DFT results

According to r²SCAN, O'3-sodium nickel oxide has a minimum nearest-neighbour distance of 1.900 Å.